Within DFT (PBEsol), WTi2Mo2C5 in #160 is found to have a conventional cell volume (hexagonal axes, 30 atoms) of 302.1 Å³. Within PET-MAD-S 1.6 (machine-learned potential), BiInF6 in R-3 (remark: doubtful: it relaxed to a cell whose proportions differ from the given one's by over 8%) is found to have a cell volume V (hexagonal axes) of 391.2 Å³, a number of atoms in the cell of 24 and a volume per atom of 16.30 Å³. SmTiO2S in P4/mmm was studied in DFT (PBE), where its volume of the unit cell equals 76.10 Å³ and its number of formula units Z equals 1. Within optB86b-vdW, KPt2Se3 in #166 is found to have a volume of the conventional unit cell (hexagonal axes) of 906.8 Å³ and a number of atoms in the cell of 36. Sr2Y2Sn2O in #139 was studied in r2SCAN meta-GGA, where its unit-cell volume (14 atoms) equals 394.7 Å³. Na2TeBr6 in #225 was studied in rSCAN, where its unit-cell volume (36 atoms) equals 1200 Å³ and its volume per atom equals 33.34 Å³. InGa2AlP4 in P3m1 was studied in r2SCAN meta-GGA, where its cell volume equals 173.2 Å³ and its number of atoms in the cell equals 8. Within r2SCAN+rVV10, La2IrBr in R-3m is found to have a conventional cell volume (hexagonal axes, 12 atoms) of 352.7 Å³. Within r2SCAN+SOC, strontium hexafluoroplumbate in #225 is found to have a cell volume V (32 atoms) of 715.7 Å³ and a volume per atom of 22.36 Å³. antifluorite Li2S in Fm-3m was studied in r2SCAN meta-GGA, where its volume of the conventional unit cell (12 atoms) equals 183.7 Å³. Within r2SCAN meta-GGA, MgGeP2 in Pna21 is found to have a cell volume (Z = 4) of 354.2 Å³. MgNiGa in #107 was studied in HISS, where its cell volume (6 atoms) equals 86.52 Å³. Within r2SCAN meta-GGA, Zr2W3Re in #51 is found to have a unit cell volume of 218.6 Å³ and a number of atoms in the cell of 12. Heusler Rh2MnSn in Fm-3m was studied in revPBE, where its volume of the unit cell (16 atoms) equals 252.3 Å³. Cs2Ag2NiPdSe4 in #25 was studied in PET-OMat-S (machine-learned potential), where its unit cell volume (10 atoms) equals 299.2 Å³. Within r2SCAN meta-GGA, CaPdGa2Si in #63 is found to have a cell volume (20 atoms) of 369.2 Å³. Within DFT (PBEsol), SrTlO6I in #149 is found to have a unit cell volume of 137.4 Å³ and a number of formula units Z of 1. Within N12, Sc2InGa2N5 in #2 is found to have a unit cell volume of 213.5 Å³, a number of formula units Z of 2 and a volume per atom of 10.68 Å³. 4Hb-TaSe2 in P63/mmc was studied in DFT-LDA, where its unit-cell volume equals 244.2 Å³, its number of formula units Z equals 4 and its volume per atom equals 20.35 Å³. rutile tin dioxide in #136 was studied in SevenNet-0+D3(BJ) (machine-learned potential), where its unit cell volume (Z = 2) equals 74.33 Å³ and its volume per atom equals 12.39 Å³. Within DFT (PBEsol), Cd2Hg4Se5S in #8 is found to have a unit cell volume of 672.1 Å³ and a number of atoms in the cell of 24. Within vdW-DF3-opt2, BiCuO2 in P21/m is found to have a cell volume (Z = 2) of 130.2 Å³. Within DFT (PBEsol), NbGaCl6 in R-3 is found to have a cell volume (hexagonal axes) of 628.0 Å³, a number of formula units Z of 3 and a volume per atom of 26.16 Å³. Within SevenNet-0 (machine-learned potential), ScRhNi2 in P4/mmm is found to have a volume of the conventional unit cell (Z = 1) of 54.85 Å³ and a volume per atom of 13.71 Å³.